| Formula | Symmetry | Functional | Remark | Result |
|---|---|---|---|---|
| Cd3In | Immm, No. 71 | PBEsol | - | unit-cell volume (Z = 2) 180.5 Å³; volume per atom 22.56 Å³ |
| FeRu | R-3m, No. 166 | LDA | not the ground state; doubtful | volume of the conventional unit cell (hexagonal axes) 69.61 Å³; number of atoms in the cell 6 |
| Li8Au | I4/mmm, No. 139 | r2SCAN | - | volume of the conventional unit cell (Z = 2) 324.4 Å³; volume per atom 18.02 Å³ |
| Rb3Ce3MgSe8 | R-3m, No. 166 | r2SCAN+rVV10 | - | unit cell volume (hexagonal axes, Z = 3) 1465 Å³ |
| MgSnCTe | R3m | PET-MAD-S 1.6 (machine-learned potential) | - | volume of the conventional unit cell (hexagonal axes, 12 atoms) 296.8 Å³ |
| Sn2S3Se | Cm, No. 8 | r2SCAN+rVV10 | - | unit cell volume (12 atoms) 286.8 Å³ |
| L21 Ni2ZrAl | - | r2SCAN | - | volume of the unit cell (16 atoms) 225.1 Å³; volume per atom 14.07 Å³ |
| AgAl3 | P2/c | EAM (force field) | - | conventional cell volume (8 atoms) 133.4 Å³ |
| ZrGeS3Se | Cmc21, No. 36 | HSE06+D3(BJ) | - | unit cell volume 505.7 Å³; number of formula units Z 4 |
| W3Co2Al3 | P-62m, No. 189 | SOGGA | - | unit cell volume 112.3 Å³; number of formula units Z 1 |
| SbBS3 | P213, No. 198 | r2SCAN | - | volume of the unit cell (20 atoms) 597.6 Å³ |
| WMoO6 | P21/c, No. 14 | r2SCAN | - | volume of the conventional unit cell 205.9 Å³; number of formula units Z 2; volume per atom 12.87 Å³ |
| Zr6Ga2B | P-62m, No. 189 | r2SCAN | - | volume of the conventional unit cell 174.5 Å³; number of atoms in the cell 9 |
| Rb7Al3O8 | I-4m2, No. 119 | r2SCAN | - | cell volume V 762.8 Å³; number of atoms in the cell 36 |
| NbMoSi | P-62m, No. 189 | HSE06 | - | unit cell volume (Z = 3) 136.4 Å³; volume per atom 15.16 Å³ |
| rock-salt SnS | Fm-3m | LDA | - | unit cell volume (Z = 4) 184.4 Å³ |
| Li3N | P6/mmm | PBEsol | - | volume of the conventional unit cell (Z = 1) 43.36 Å³ |
| niobium(V) oxide (Nb2O5) | Pmmn, No. 59 | SevenNet-l3i5+D3(BJ) (machine-learned potential) | - | volume of the unit cell (14 atoms) 202.7 Å³ |
| Lu2CrO6 | Ccce, No. 68 | r2SCAN | - | conventional cell volume 429.1 Å³; number of formula units Z 4; volume per atom 11.92 Å³ |
| Pb2S3 | R-3, No. 148 | rev-vdW-DF2 | - | volume of the unit cell (hexagonal axes, 30 atoms) 818.8 Å³; volume per atom 27.29 Å³ |
| LiAgAl2Sn2Se8 | Imm2, No. 44 | PBEsol | - | unit-cell volume 651.4 Å³; number of formula units Z 2 |
| gallium orthophosphate (GaPO4) | P1, No. 1 | r2SCAN | - | volume of the unit cell (Z = 3) 300.8 Å³; volume per atom 16.71 Å³ |
| platinum diantimonide (PtSb2) | P-3m1, No. 164 | PBE+D3(BJ) | - | unit cell volume (Z = 1) 68.72 Å³; volume per atom 22.91 Å³ |
| Cd5S4Se | I-4m2, No. 119 | PET-OMat-S (machine-learned potential) | - | unit cell volume 537.4 Å³; number of formula units Z 2 |
| TiVN2 | I41/amd, No. 141 | r2SCAN | - | unit cell volume 148.6 Å³; number of atoms in the cell 16 |
| K3Bi2O2F5 | P4/nmm, No. 129 | r2SCAN | - | unit cell volume 400.6 Å³; number of formula units Z 2 |
| BaPd2P4 | I4/mmm | WC | - | unit cell volume (Z = 2) 275.1 Å³; volume per atom 19.65 Å³ |
| La2InSi | Fm-3m | PBEsol | - | cell volume V 430.3 Å³; number of formula units Z 4; volume per atom 26.89 Å³ |
| RuIr | P-3m1 | r2SCAN | - | volume of the unit cell 55.45 Å³; number of formula units Z 2 |
| TaWN2 | Cmc21 | AM05 | - | conventional cell volume 164.9 Å³; number of formula units Z 4 |
| Ca3BPO3 | P63/mmc, No. 194 | r2SCAN | - | conventional cell volume (16 atoms) 262.4 Å³ |
| NaSc4S5 | R-3m, No. 166 | r2SCAN | - | cell volume V (hexagonal axes, 30 atoms) 557.1 Å³ |